{"formula": "CaIr2SiAs", "sg": "P4/nmm", "xc": "r²SCAN", "ρλ along the worst axis [×10⁻¹⁶ Ω m²]": 34.9}
{"formula": "Ca2YMg", "sg": "P4mm", "xc": "r²SCAN", "ρλ along the worst axis [×10⁻¹⁶ Ω m²]": 37.7}
{"formula": "NbV2S", "sg": "Cmcm", "xc": "r²SCAN", "ρλ along the worst axis [×10⁻¹⁶ Ω m²]": 11.8}
{"formula": "NbMnNi14", "sg": "P4/mmm", "xc": "r²SCAN", "ρλ along the worst axis [×10⁻¹⁶ Ω m²]": 17.6, "charge-current spin polarization P_j [%]": 47}
{"formula": "Mg2Ag5In", "sg": "Pbam", "xc": "r²SCAN", "ρλ along the worst axis [×10⁻¹⁶ Ω m²]": 12.1}
{"formula": "Y5InTe4", "sg": "I4/m", "xc": "r2SCAN+rVV10", "ρλ along the worst axis [×10⁻¹⁶ Ω m²]": 28.6}
{"formula": "Ce5Y3N8", "sg": "R-3m", "xc": "r²SCAN", "ρλ along the worst axis [×10⁻¹⁶ Ω m²]": 61.6}
{"formula": "ScAu2Sb", "sg": "P4/mmm", "xc": "r²SCAN", "ρλ along the worst axis [×10⁻¹⁶ Ω m²]": 14.5}
{"formula": "SrIrPdGe2", "sg": "I-4m2", "xc": "r²SCAN", "ρλ along the worst axis [×10⁻¹⁶ Ω m²]": 21.4}
{"formula": "Au3Zn5", "sg": "C2/m", "xc": "r²SCAN", "ρλ along the worst axis [×10⁻¹⁶ Ω m²]": 22.5}
{"formula": "Sr2Ag2Zn", "sg": "C2/m", "xc": "r²SCAN", "ρλ along the worst axis [×10⁻¹⁶ Ω m²]": 31.9}
{"formula": "Sc5Hf3", "sg": "Pmm2", "xc": "r²SCAN", "ρλ along the worst axis [×10⁻¹⁶ Ω m²]": 38.2, "charge-current spin polarization P_j [%]": 0.0}